DFT results

Task: estimate the r2SCAN result for TaIr2Zn in Pmmm.
Answer: shear modulus 109 GPa, Young's modulus 287 GPa, Poisson ratio 0.32, density 17.7 g/cm³, hydrostatic bulk modulus 261 GPa and universal anisotropy index 0.39

Q: What does r²SCAN+rVV10 give for Li2S·5H2O in Cmcm?
A: The electron mass within layers is 0.43 m_e, the electron density of states mass is 0.46 m_e, the effective density of conduction states at 300 K is 7.9e+18 per cm³, the distance to the next conduction band is 1.34 eV, the hole mass is 7.3 m_e and the hole mass within layers is 5.4 m_e.